[HSE06] C2 Hf2 V1 (R-3m) (remark: without LO-TO splitting): highest-frequency Γ mode without LO–TO splitting = 659 cm⁻¹